Computed values

Ti2WPd [P4/mmm, No. 123] was studied in DFT (r2SCAN), where its E_hull equals 0.0 meV/atom, its cohesive energy Ec equals 5.71 eV/atom, its DOS at the Fermi level equals 0.63 per eV per atom, its bare Sommerfeld coefficient equals 5.96 mJ/(mol K²), its density ρ equals 10.2 g cm⁻³ and its ΔEf with SOC equals -0.341 eV/atom.
ScZr2Cu3Al3 [Amm2, No. 38] was studied in DFT (r2SCAN), where its E_hull equals 0.0 meV/atom, its cohesive energy Ec equals 4.69 eV/atom, its DOS at the Fermi level equals 0.52 per eV per atom, its bare Sommerfeld coefficient equals 11.07 mJ/(mol K²) and its density ρ equals 5.58 g cm⁻³.
Cs3K2IrO6 [C2/m, No. 12] was studied in DFT (r2SCAN), where its E_hull equals 18 meV/atom, its cohesive energy Ec equals 3.62 eV/atom, its DOS at the Fermi level equals 0.50 per eV per atom, its bare Sommerfeld coefficient equals 14.2 mJ/(mol K²), its density ρ equals 5.43 g cm⁻³ and its ΔEf with SOC equals -1.307 eV/atom.
Within DFT (r2SCAN), Ba2RhIrSn4 [Amm2, No. 38] is found to have an E_hull of 2 meV/atom, a cohesive energy Ec of 4.36 eV/atom, a DOS at the Fermi level of 0.43 per eV per atom, a bare Sommerfeld coefficient of 8.16 mJ/(mol K²), a density ρ of 8.08 g cm⁻³ and a ΔEf with SOC of -0.647 eV/atom.
Nb3RhN [Cmcm, No. 63] was studied in DFT (r2SCAN), where its E_hull equals 74 meV/atom, its cohesive energy Ec equals 6.64 eV/atom, its DOS at the Fermi level equals 0.76 per eV per atom, its bare Sommerfeld coefficient equals 9.00 mJ/(mol K²) and its density ρ equals 9.00 g cm⁻³.
Within DFT (r2SCAN), Tm5Mg24 [I-43m, No. 217] is found to have an E_hull of 0.0 meV/atom, a DOS at the Fermi level of 0.60 per eV per atom, a bare Sommerfeld coefficient of 40.9 mJ/(mol K²) and a density ρ of 3.40 g cm⁻³.
LaGaC [C2/m, No. 12] was studied in DFT (r2SCAN), where its E_hull equals 0.0 meV/atom, its cohesive energy Ec equals 5.37 eV/atom, its DOS at the Fermi level equals 0.21 per eV per atom, its bare Sommerfeld coefficient equals 1.50 mJ/(mol K²) and its density ρ equals 5.97 g cm⁻³.
Within DFT (r2SCAN), δ′-Ti2N [I41/amd] is found to have an E_hull of 16 meV/atom, a cohesive energy Ec of 6.16 eV/atom, a DOS at the Fermi level of 0.41 per eV per atom, a bare Sommerfeld coefficient of 2.88 mJ/(mol K²) and a density ρ of 4.83 g cm⁻³. In experiments on Ti2N (P42/mnm), the density is 4.91 g/cm³ (X-ray density).